{"compound": "Y2AlN3", "space_group": "C2/m", "method": "r2SCAN meta-GGA", "volume of the conventional unit cell (Z = 4) [Å³]": 312.2, "volume per atom [Å³]": 13.01}
{"compound": "AlB3P4", "space_group": "P-43m, no. 215", "method": "WC", "volume of the conventional unit cell [Å³]": 109.6, "number of atoms in the cell": 8}
{"compound": "γ-Ge3N4", "space_group": "Fd-3m, no. 227", "method": "PET-OMAD-S (machine-learned potential)", "volume of the conventional unit cell (56 atoms) [Å³]": 556.6}
{"compound": "FeB-type HfB", "space_group": "Pnma", "method": "PET-OMAD-S (machine-learned potential)", "volume of the conventional unit cell [Å³]": 101.7, "number of formula units Z": 4}
{"compound": "RbK2Sc9Te12", "space_group": "C2/m, no. 12", "method": "r2SCAN+rVV10", "volume of the conventional unit cell (Z = 2) [Å³]": 1390}
{"compound": "Co3NiN", "space_group": "Pm-3m, no. 221", "method": "r2SCAN meta-GGA", "volume of the conventional unit cell (5 atoms) [Å³]": 50.70}
{"compound": "Ti2GeN", "space_group": "P6_3/mmc, no. 194", "method": "r2SCAN meta-GGA", "volume of the conventional unit cell [Å³]": 101.9, "number of atoms in the cell": 8, "volume per atom [Å³]": 12.74}
{"compound": "AgHg2GaSe4", "space_group": "I-42m, no. 121", "method": "BLYP", "volume of the conventional unit cell [Å³]": 486.0, "number of formula units Z": 2}
{"compound": "PtPd2NiSi4", "space_group": "Pm, no. 6", "method": "DFT (PBEsol)", "volume of the conventional unit cell (Z = 2) [Å³]": 224.0}
{"compound": "Cd5OS4", "space_group": "I-4m2, no. 119", "method": "PET-OMAD-S (machine-learned potential)", "volume of the conventional unit cell [Å³]": 453.5, "number of formula units Z": 2}
{"compound": "Zn2SSe", "space_group": "P3m1, no. 156", "method": "r2SCAN meta-GGA", "volume of the conventional unit cell [Å³]": 84.47, "number of formula units Z": 1}
{"compound": "ScRh4Be6", "space_group": "P-6m2, no. 187", "method": "r2SCAN meta-GGA", "volume of the conventional unit cell [Å³]": 128.9, "number of atoms in the cell": 11}